DFT results

At the r2SCAN meta-GGA level, tetragonal CoRhPt2 intermetallic [P4mm, No. 99] shows a net magnetization of 0.97 μB per atom. According to r2SCAN+rVV10, tetragonal calcium silver tin sulfide (CaAg2SnS4) [I-42m, No. 121] has a net magnetization of 0.00 μB per atom.